Rb2SmTmO4 [P2/m]
functional: r2SCAN
heat of formation: -2.94 eV per atom

monoclinic barium disilicate
functional: r2SCAN
density ρ: 3.72 g/cm³
ΔE vs. competing phases: -3 meV/atom
cohesive energy Ec: 6.37 eV per atom
expt.: BaSi2O5 (sanbornite, Pnma): density 3.77 g/cm³ (single crystal, calculated from X-ray cell)

AgPdO(PO4) [P-1]
functional: r2SCAN
elastic stiffness C24: 10.4 GPa
elastic stiffness C25: 0.1 GPa
elastic stiffness C26: -23.2 GPa
elastic stiffness C34: -19.2 GPa
elastic stiffness C35: -19.9 GPa
elastic stiffness C36: -11.4 GPa

SmMgTl [P-62m], CB electrons
functional: HSE06
900 K Seebeck coefficient when doped to 1e+18 carriers per cubic centimeter: -23 μV K⁻¹
900 K Seebeck coefficient when doped to 1e+19 carriers per cubic centimeter: -23 μV K⁻¹
900 K Seebeck coefficient when doped to 1e+20 carriers per cubic centimeter: -29 μV K⁻¹
900 K Seebeck coefficient when doped to 1e+21 carriers per cubic centimeter: -51 μV K⁻¹

ScAm6O12 [R-3]
functional: r2SCAN
heat of formation: -3.27 eV per atom

Si5GeC4 [Imm2]
functional: PET-MAD-S 1.6 (machine-learned potential)
cell volume per atom: 11.9 Å^3/atom

Ca2RuCu3Ga4 [P-4m2]
functional: r2SCAN
remark: metallic, and in good metals electrons carry most of the heat
B/G: 2.31
compressional wave velocity: 4.75 km s⁻¹
speed of sound (transverse waves): 2.49 km s⁻¹
average sound velocity: 2.78 km s⁻¹
θD: 320 K
κL,min: 0.81 W/(m K)

Ta2Fe6B [I4/mmm]
functional: r2SCAN
maximum ρλ over the transport axes: 19.6 ×10⁻¹⁶ Ω m²